{"formula": "InAuTi", "sg": "F-43m, no. 216", "xc": "PBEsol on HSE06 bands + SOC", "orientation-averaged electron mobility at 300 K [cm²/Vs]": 259.9}
{"formula": "GaBP2", "sg": "P-4m2, no. 115", "case": "at 8 GPa", "xc": "PBEsol on HSE06 bands + SOC", "remark": "doubtful", "orientation-averaged electron mobility at 300 K [cm²/Vs]": 1755, "electron mobility perpendicular to the c axis at 300 K [cm²/Vs]": 1315, "hole mobility at 300 K averaged over x, y and z [cm²/Vs]": 1001, "μh along c at 300 K [cm²/Vs]": 1143}
{"formula": "Ru2ZrSi", "sg": "Fm-3m, no. 225", "case": "-3% uniaxial strain along [001]", "xc": "PBEsol on HSE06 bands + SOC", "orientation-averaged electron mobility at 300 K [cm²/Vs]": 94.74, "longitudinal electron mobility (parallel to stress, 300 K) [cm²/Vs]": 7.546, "mean electron mobility transverse to the applied stress at 300 K [cm²/Vs]": 138.3}